Computed values

compound & space group & theory & conventional cell volume [Å³] & number of formula units Z & volume per atom [Å³] \\
\hline
orthorhombic RhBaP & Cmce, orthorhombic & r2SCAN meta-GGA & 590.4 & 8 & 24.60 \\